Computed values

| Formula | Functional | Remark | Hole barrier [eV] |
|---|---|---|---|
| crystalline NbTiC2/a-HfO2 gate stack, with 7 O/nm² at the interface | r²SCAN with HSE06 band edges | a learned potential made the glass; doubtful | 3.891 |
| a-Dy0.7Ga0.3O0.91N0.39/GaN interface | r²SCAN with hybrid band edges | a learned potential made the glass; 4f levels left out | -0.306 |
| crystalline Nb3Ni on amorphous ZrO2 with 7 O/nm² between them | r²SCAN with HSE06 band edges | a learned potential made the glass; doubtful | 4.101 |
| largely disordered PbTa/a-ZrO2 gate stack, with 4.5 O/nm² at the interface | r²SCAN with HSE06 band edges | a learned potential made the glass; doubtful | 3.801 |
| crystalline Nb3Be/a-HfO2 gate stack | r²SCAN with HSE06 band edges | a learned potential made the glass; doubtful | 4.149 |
| crystalline W3HfC4/a-ZrO2 gate stack | r²SCAN with HSE06 band edges | a learned potential made the glass; doubtful | 3.918 |
| IrO2(101)/PbS(110) stack | r²SCAN+rVV10 with HSE06 band edges | this method failed a lab check: a barrier's change between two metals on one substrate | 0.27 |
| Pb3Ni/a-HfO2 gate stack | r²SCAN with HSE06 band edges | a learned potential made the glass; doubtful | 3.65 |